First-principles data

1. Mg2Zr3NiIr2Al (Amm2): DFT-r2SCAN (remark: metallic, and in good metals electrons carry most of the heat) K/μ 3.06, longitudinal wave velocity 4.76 km/s, speed of sound (transverse waves) 2.27 km/s, average acoustic velocity 2.55 km/s, T_Debye 292 K, minimum phonon thermal conductivity 0.76 W/m·K
2. KCr5Te6Se2 (C2/m): r²SCAN+rVV10 formation enthalpy -0.6 eV/atom
3. Ta7Mo (C2/m): DFT-r2SCAN average Bader volume per Ta atom 17.6 Å³, average Bader volume per Mo atom 18.5 Å³
4. La4Sb3O4 (Amm2): DFT-r2SCAN D(EF) 0.13 per eV per atom
5. Ta2Co2Al (P4/mbm): DFT-r2SCAN formation enthalpy -0.2 eV/atom
6. ordered Cr2In0.5Ga0.5N (P-6m2): DFT-HSE06 calculated energy gap 0.0 eV
7. LaSc2Se4 (Cmcm): DFT-r2SCAN calculated energy gap 0.0 eV
8. tetragonal InGaAs2(112) [zincblende (110)]/tetragonal AgInSe2(110) heterointerface, lattice match 2: r²SCAN+rVV10 (remark: not checked against measurements) valence band discontinuity ΔEv (positive if higher in InGaAs2) 0.37 eV, conduction band discontinuity ΔEc (positive if higher in InGaAs2) 0.26 eV
9. ordered PbHf0.6Ti0.4O3 (Cm): DFT-r2SCAN net magnetic moment μ 0.0 Bohr magnetons per atom
10. amorphous (SnO2)0.57(ZnO)0.27(MgO)0.16: r²SCAN+rVV10 (remark: a learned potential made the glass) glass-limit thermal conductivity at 300 K from Cahill's formula 0.99 W/m·K, Cahill-Pohl minimum thermal conductivity at high temperature 1.1 W/m·K, longitudinal sound speed cL 5.24 km/s, shear wave velocity 2.76 km/s
11. BiIn2Te3 (Immm), interstitial Ar: r²SCAN+rVV10 (remark: with one In atom pushed out of its site) change in cell volume induced by one extra argon atom 55.4 Å³
12. SbO2F (C2/c): DFT-r2SCAN electric field gradient Vzz at Sb 37.0 ×10²¹ V/m², antimony electric field gradient (EFG) asymmetry parameter 0.05, abs(CQ) for Sb 486 MHz, frequency of the uppermost Sb NQR line 146 MHz, electric field gradient Vzz at O 14.5 ×10²¹ V/m², oxygen electric field gradient (EFG) asymmetry parameter 0.56